Simulation summary

According to HSE, wolframite-type nickel tungsten oxide (remark: other calculations of this phase find no net moment) has a total spin moment of 2.00 μB per formula unit.